First-principles data

Calculations on Ga3Pt2Y [P6/mmm] with r²SCAN yield a unit-cell volume of 104.6 Å³ and a number of atoms in the cell of 6.
Calculations on Al5Ga3O12 [Pm] with HSE yield a unit-cell volume of 194.4 Å³ and a number of formula units Z of 1.
Calculations on CaPd3ZnAl [P2/m] with GGA-PBEsol yield a unit-cell volume of 103.0 Å³ and a number of atoms in the cell of 6.
Calculations on Cs2GeBr6 [Fm-3m] with PET-OMat-S (machine-learned potential) yield a unit-cell volume of 1373 Å³, a number of atoms in the cell of 36 and a volume per atom of 38.15 Å³.